DFT results

At the r2SCAN level, Zr$_6$Ni$_{16}$Si$_7$ G-phase shows a free-carrier plasma frequency of 1.93 eV, a root-mean-square Fermi velocity of 1.81 ×10⁵ m/s and a bulk resistivity × electron mean free path of 26.7 ×10⁻¹⁶ Ω m².
According to r2SCAN+rVV10, Ba$_2$AuInTe$_5$ (space group Cmc2$_1$) has a free-carrier plasma frequency of 0.86 eV, a root-mean-square Fermi velocity of 2.40 ×10⁵ m/s, a bulk resistivity × electron mean free path of 177 ×10⁻¹⁶ Ω m², a min. plasma freq. of 0.17 eV, a maximum Drude plasma frequency of 1.40 eV and a resistivity × MFP along the best axis of 71.2 ×10⁻¹⁶ Ω m².
According to r2SCAN, Sc$_3$GaAl (space group Cmcm) has a free-carrier plasma frequency of 3.06 eV, a root-mean-square Fermi velocity of 3.94 ×10⁵ m/s, a bulk resistivity × electron mean free path of 22.5 ×10⁻¹⁶ Ω m², a min. plasma freq. of 2.50 eV, a maximum Drude plasma frequency of 3.32 eV and a resistivity × MFP along the best axis of 20.0 ×10⁻¹⁶ Ω m².
At the r2SCAN level, Hf$_3$S (space group Cmcm) shows a free-carrier plasma frequency of 3.12 eV, a root-mean-square Fermi velocity of 3.40 ×10⁵ m/s, a bulk resistivity × electron mean free path of 18.5 ×10⁻¹⁶ Ω m², a min. plasma freq. of 2.69 eV, a maximum Drude plasma frequency of 3.54 eV and a resistivity × MFP along the best axis of 14.5 ×10⁻¹⁶ Ω m².
According to r2SCAN, Ag$_2$TeO$_4$ (space group C2/m) has a free-carrier plasma frequency of 0.60 eV, a root-mean-square Fermi velocity of 1.91 ×10⁵ m/s, a bulk resistivity × electron mean free path of 366 ×10⁻¹⁶ Ω m², a min. plasma freq. of 0.52 eV, a maximum Drude plasma frequency of 0.70 eV and a resistivity × MFP along the best axis of 281 ×10⁻¹⁶ Ω m².
At the r2SCAN level, Yb2FeC4 (space group Ibam) shows a free-carrier plasma frequency of 1.16 eV, a root-mean-square Fermi velocity of 0.93 ×10⁵ m/s, a bulk resistivity × electron mean free path of 38.6 ×10⁻¹⁶ Ω m², a min. plasma freq. of 0.98 eV, a maximum Drude plasma frequency of 1.26 eV and a resistivity × MFP along the best axis of 33.5 ×10⁻¹⁶ Ω m².
At the r2SCAN level, Nb$_4$FeCo (space group I422) shows a free-carrier plasma frequency of 2.49 eV, a root-mean-square Fermi velocity of 2.12 ×10⁵ m/s, a bulk resistivity × electron mean free path of 20.0 ×10⁻¹⁶ Ω m², a min. plasma freq. of 2.45 eV, a maximum Drude plasma frequency of 2.51 eV and a resistivity × MFP along the best axis of 19.6 ×10⁻¹⁶ Ω m².
At the r2SCAN level, RhPt$_2$Ag (space group R$\bar{3}$m) shows a free-carrier plasma frequency of 6.45 eV, a root-mean-square Fermi velocity of 4.76 ×10⁵ m/s, a bulk resistivity × electron mean free path of 6.45 ×10⁻¹⁶ Ω m², a min. plasma freq. of 4.63 eV, a maximum Drude plasma frequency of 7.19 eV and a resistivity × MFP along the best axis of 5.21 ×10⁻¹⁶ Ω m².